First-principles data

Calculations on monoclinic ordered In0.25Ga0.25Al0.5Sb in #8 with hybrid DFT (HSE06) yield a longitudinal sound velocity v_l (polycrystalline) of 4.344 km/s, a transverse wave speed c_T in a polycrystalline solid of 2.493 km/s and a Debye temperature from elastic wave velocities of 263.6 K. Calculations on monoclinic ordered In2.5Ga0.5Te2 in #12 with DFT-PBEsol yield a longitudinal sound velocity v_l (polycrystalline) of 3.121 km/s, a transverse wave speed c_T in a polycrystalline solid of 1.750 km/s and a Debye temperature from elastic wave velocities of 189.3 K. With DFT (r2SCAN), we obtain for Y3AlC in Pm-3m a longitudinal sound velocity v_l (polycrystalline) of 6.375 km/s, a transverse wave speed c_T in a polycrystalline solid of 4.005 km/s and a Debye temperature from elastic wave velocities of 459.3 K. With PET-OMAD-S (machine-learned potential), we obtain for cubic BiAuCa2 in #225 a longitudinal sound velocity v_l (polycrystalline) of 3.188 km/s, a transverse wave speed c_T in a polycrystalline solid of 1.778 km/s and a Debye temperature from elastic wave velocities of 198.5 K. Calculations on monoclinic MgAu2SiS3Se in #8 with DFT-PBEsol yield a longitudinal sound velocity v_l (polycrystalline) of 3.565 km/s, a transverse wave speed c_T in a polycrystalline solid of 1.695 km/s and a Debye temperature from elastic wave velocities of 205.0 K. With DFT-PBEsol, we obtain for orthorhombic ordered Cs0.2Rb0.8I0.8Cl0.2 in #71 a longitudinal sound velocity v_l (polycrystalline) of 2.263 km/s, a transverse wave speed c_T in a polycrystalline solid of 1.235 km/s and a Debye temperature from elastic wave velocities of 113.7 K.